Q: What does r2SCAN+rVV10 shifted to the HSE06 gap give for C₈H₁₂NO₅PS₂ [#11]?
A: The refractive index at 589 nm (at 36° from a) is 1.58, the refractive index at 589 nm (along b) is 1.75 and the refractive index at 589 nm (at 18° from c) is 1.85.

Task: estimate the r2SCAN shifted to the HSE06 gap result for CdMgS₂ [#12].
Answer: computed onset above band gap 1.26 eV, onset of direct absorption at 10 per μm 4.17 eV, direct absorption at 589 nm 0.00 per μm and efficiency of an ideal solar cell 0.5 μm thick by direct absorption 5.4 %

Q: What does SG4 give for the (1 1 0) facet of OsBeSi [#107] (10.5 Å thick)?
A: The surface energy is 2.6 J/m².

Task: estimate the r²SCAN result for KNaGdScS4 [P21/m].
Answer: volume 23 Å³ per atom